DFT results

L10 NiPt (space group P4/mmm) / r2SCAN meta-GGA / unit cell volume (Z = 1): 26.23 Å³
D022 NbAl3 (space group I4/mmm) / DFT (PBE) / cell volume (8 atoms): 128.0 Å³ / volume per atom: 16.00 Å³
Nb3B4 (space group Immm) / HISS / cell volume (14 atoms): 143.3 Å³
Ca4HfAs4 (space group R3) / r2SCAN meta-GGA / unit-cell volume (hexagonal axes, Z = 9): 2001 Å³ / volume per atom: 24.70 Å³
Tl3NbSe4 (space group I-43m) / r²SCAN+rVV10 / conventional cell volume (16 atoms): 485.3 Å³ / volume per atom: 30.33 Å³
B4N2AsP (space group Pm) / r²SCAN+rVV10 / conventional cell volume (8 atoms): 72.40 Å³
ordered Mg0.5Zn0.5Se0.5Te0.5 (space group Pmm2) / PBEsol+U / volume of the unit cell: 108.3 Å³ / number of atoms in the cell: 4 / volume per atom: 27.08 Å³
KInTe2 (space group R-3m) / r²SCAN+rVV10 / cell volume (hexagonal axes, Z = 3): 402.4 Å³ / volume per atom: 33.53 Å³